AgHg$_{2}$InS$_{4}$ (silver mercury indium sulfide) (I$\bar{4}$2m, no. 121) / PBEsol (remark: doubtful) / κ$_{L}$ perpendicular to c at 300 K: 1.038 W/(m K)